SnGa₃Au₄Ba₂ (P-4m2) | r2SCAN | worst-axis ρ0λ 39.7 ×10⁻¹⁶ Ω m²
Au₅Cr (Cmmm), -0.75% biaxial strain in the (001) plane | r2SCAN | density of states within about 0.4 eV of the Fermi energy 0.312 states/eV per atom | highest Γ-point phonon frequency of the simulation cell 184.4 1/cm | max. atomic spin moment ms 3.954 μ_B
GaCd₂AgSe₄ (I-42m) | PET-OMAD-S (machine-learned potential) | lowest zone-center optical phonon frequency (negative if imaginary) 38.12 1/cm
BiCo2O6 (P-31m), wavelength: 633, thickness: 10 | r2SCAN, for the best-conducting or the mean polarisation (remark: above a zero of ε1 at 1.70 eV that is too damped to count) | energy ħω_pl of the lowest plasma resonance (highest-conductivity or mean polarisation) 8.27 eV
La₂Te₂S (Cmc2₁) | r2SCAN+rVV10 | formation energy relative to the convex hull 41 meV/atom | E_coh 5.38 eV per atom | ρ 5.66 g/cm³ | heat of formation with spin-orbit effects included -2.070 eV per atom
K₃RbS₂ (P-4m2) | PET-OMAD-S (machine-learned potential) | lowest zone-center optical phonon frequency (negative if imaginary) 63.42 1/cm | orientation-averaged phonon thermal conductivity at room temperature 1.661 W/mK | 300 K lattice thermal conductivity (LTC) transverse to the c axis 1.749 W/mK | c-axis phonon thermal conductivity κph at room temperature 1.486 W/mK | average κL at room temperature (isotopically pure) 1.665 W/mK
RuNbSi (P-6m2), on the lattice of NbRuGe | rev-vdW-DF2 (remark: without LO-TO splitting) | maximum zone-center phonon frequency (no LO-TO splitting) 316 1/cm
HgCu₂O₄ (I4₁/a), (1 0 1) slab | r2SCAN+U+rVV10 (remark: may be polar) | surface formation energy 1.57 J m-2
TiCr₃Na₃S₈ (R-3m) | HSE06 | calculated minimum direct energy gap 1.78 eV
IrIn₈O₈ (Fm-3m) | r2SCAN | average Ir spin magnetic moment within the atomic sphere 0.05 μ_B | average O spin magnetic moment within the atomic sphere 0.05 μ_B
Hf₂Ag₃F₁₄ (P-1) | r2SCAN | splitting between the top valence band and the next same-spin band 0.00 eV
amorphous LaAlO3, interstitial Ag, mean over sites | HSE06 (remark: this method missed its lab check; a learned potential made the glass; only 3 of 6 sites gave a value) | ε_vert(+1→+2) − E_VBM -0.18 eV | vertical transition level (+1 → +2), depth below the conduction band minimum 5.48 eV | ε_vert(+1→0) − E_VBM 5.23 eV | vertical transition level (+1 → 0), depth below the conduction band minimum 0.00 eV